Computed values

HSE06 hybrid DFT predicts that Hf on Y's site next to a vacancy of O in cubic Y2O3 (Ia-3) has a (+3/+2) triple donor level above the valence band of 2.89 eV, a (+3/+2) triple donor level below the conduction band of 2.77 eV, a (+2/+1) double donor level above the valence band of 3.79 eV, a (+2/+1) double donor level below the conduction band of 1.87 eV, a (+1/0) donor level above the valence band of 5.05 eV and a donor ionization energy (+1/0) of 0.60 eV.
r²SCAN+rVV10 with HSE06 band edges predicts that H_i in ilmenite-type TiSnO3 (R-3) (remark: further charges may be stable) has a (+1/−1) transition level above the valence band of 1.25 eV.
r²SCAN with HSE06 band edges gives F on O's site in Nd(IO3)3 (P21/c) (site 4e at 0.13 0.6 0.49) (remark: further charges may be stable; 4f levels left out) a (+1/−1) transition level above the valence band of 2.72 eV and a (+1/−1) transition level below the conduction band of 2.18 eV.
r²SCAN with HSE06 band edges gives Al_i in grossite (monocalcium dialuminate) (remark: further charges may be stable) a (+3/+1) transition level above the valence band of 4.19 eV and a (+3/+1) transition level below the conduction band of 1.64 eV.
DD-RSH-CAM gives V_S in Cu1 S1 Te1 Y1 (P21/c) (remark: further charges may be stable) a (+2/0) transition level above the valence band of 0.60 eV and a (+2/0) transition level below the conduction band of 0.57 eV.
HSE06 hybrid DFT predicts that the H_i–Si_Hf complex in monoclinic hafnium dioxide (P21/c) has a (+1/−1) transition level above the valence band of 3.47 eV and a (+1/−1) transition level below the conduction band of 2.22 eV.
DD-RSH-CAM predicts that Si_P in Ag1 P15 (P-1) (Wyck. 2i, x/a = 0.37, y/b = 0.55, z/c = 0.63) has an acceptor ionization energy (0/−1) of 0.75 eV and a (0/−1) acceptor level below the conduction band of 0.92 eV.
HSE06 hybrid DFT gives Li_Mg in magnesium orthovanadate (R-3m) (remark: further charges may be stable) an acceptor ionization energy (0/−1) of 0.74 eV and a (0/−1) acceptor level below the conduction band of 4.24 eV.
r2SCAN meta-GGA gives C on Si's site in amorphous Si3N4 (mean over sites) (remark: the same calculation in HSE06 failed its lab check in oxides; a learned potential made the glass) a (+1/0) donor level above the valence band of 0.04 eV, an acceptor ionization energy (0/−1) of 2.27 eV, a (−1/−2) double acceptor level above the valence band of 1.75 eV and a (0/−2) transition level above the valence band of 2.01 eV.
HSE06 hybrid DFT predicts that V_O in O3 Sr2 Zn1 (Pnma) (multiplicity 4, Wyckoff letter c, fractional position 0.17, 0.25, 0.77) (remark: further charges may be stable) has a (+2/+1) double donor level above the valence band of 2.59 eV, a (+2/+1) double donor level below the conduction band of 1.70 eV, a (+1/0) donor level above the valence band of 3.01 eV and a donor ionization energy (+1/0) of 1.28 eV.
r²SCAN+rVV10 with HSE06 band edges gives Sn_Na in K3 Na2 P3 Sn1 (Cmce) (8d site (0.24, 0, 0)) a (+3/+2) triple donor level above the valence band of 0.40 eV, a (+3/+2) triple donor level below the conduction band of 1.42 eV, a (+2/+1) double donor level above the valence band of 0.67 eV, a (+2/+1) double donor level below the conduction band of 1.15 eV, a (+1/0) donor level above the valence band of 1.62 eV and a donor ionization energy (+1/0) of 0.21 eV.
r2SCAN meta-GGA gives the H_i–W_Hf complex in hafnium zirconate (Pc) (ordered alloy) (remark: some electrons of W_Hf–H_i(-3) may be the host's own) a (−2/−3) triple acceptor level above the valence band of 4.15 eV.
r²SCAN+rVV10 with HSE06 band edges gives I_Te in Cs2 Te3 (Cmc21) (Wyckoff site 8b, x = 0.25, y = 0.33, z = 0.85) (remark: further charges may be stable) a (+1/0) donor level above the valence band of 0.68 eV and a donor ionization energy (+1/0) of 0.48 eV.
r²SCAN with HSE06 band edges gives P_O in baddeleyite (zirconium oxide) (site multiplicity 4, Wyckoff letter e, coordinates 0.43 0.17 0.66) (remark: further charges may be stable) a (+3/+1) transition level above the valence band of 2.89 eV, a (+3/+1) transition level below the conduction band of 2.32 eV, a (+1/−1) transition level above the valence band of 3.38 eV and a (+1/−1) transition level below the conduction band of 1.83 eV.
DD-RSH-CAM gives Al_Ti in Ba2 F2 O9 Ti4 (C2/m) (Wyck. 4i, x/a = 0.17, y/b = 0, z/c = 0.23) an acceptor ionization energy (0/−1) of 2.16 eV and a (0/−1) acceptor level below the conduction band of 3.26 eV.
HSE06 hybrid DFT predicts that Be_B in B2 Ca1 O6 Si1 (R-3) has a (+2/+1) double donor level above the valence band of 0.34 eV, a (+2/+1) double donor level below the conduction band of 7.51 eV, a (+1/0) donor level above the valence band of 1.40 eV, a donor ionization energy (+1/0) of 6.46 eV, an acceptor ionization energy (0/−1) of 1.40 eV and a (0/−1) acceptor level below the conduction band of 6.45 eV.
DD-RSH-CAM predicts that Fe on Sc's site in CaAgScS3 (P21/m) has an acceptor ionization energy (0/−1) of 0.31 eV and a (0/−1) acceptor level below the conduction band of 1.68 eV.
r²SCAN with HSE06 band edges gives Cl_S in Ag3 La1 P2 S8 (C2/c) (at (0.14, 0.25, 0.31), Wyckoff 8f) (remark: further charges may be stable) a (+1/−1) transition level above the valence band of 1.49 eV and a (+1/−1) transition level below the conduction band of 1.55 eV.
r²SCAN with HSE06 band edges predicts that Nd on Zn's site in Zn3BeSe4 (P-43m) (remark: further charges may be stable; 4f levels left out) has a (+1/−1) transition level above the valence band of 2.73 eV and a (+1/−1) transition level below the conduction band of 0.26 eV.
r²SCAN with HSE06 band edges predicts that C on N's site in Mg2GaPN4 (Pmn21) (site 4b at 0.22 0.81 0.09) has an acceptor ionization energy (0/−1) of 1.85 eV and a (0/−1) acceptor level below the conduction band of 2.20 eV.
DD-RSH-CAM gives S_O in magnesium selenate (Pnma) (multiplicity 4, Wyckoff letter c, fractional position 0.12, 0.25, 0.79) a (+2/0) transition level above the valence band of 3.32 eV and a (+2/0) transition level below the conduction band of 5.12 eV.
HSE06 hybrid DFT predicts that V_O in calcium magnesium disilicate (C2/c) (at (0.13, 0.1, 0.69), Wyckoff 8f) (remark: further charges may be stable) has a (+2/0) transition level above the valence band of 3.69 eV and a (+2/0) transition level below the conduction band of 2.81 eV.
r²SCAN+rVV10 with HSE06 band edges gives Ge_As in As4 Sr3 (Fdd2) (Wyckoff site 16b, x = 0.09, y = 0.5, z = 0.0) an acceptor ionization energy (0/−1) of 0.61 eV and a (0/−1) acceptor level below the conduction band of 0.54 eV.
r²SCAN with HSE06 band edges predicts that Ni_Cu in copper aluminium disulphide (P-4m2) has a (+1/0) donor level above the valence band of 0.82 eV, a donor ionization energy (+1/0) of 1.93 eV, an acceptor ionization energy (0/−1) of 2.14 eV and a (0/−1) acceptor level below the conduction band of 0.61 eV.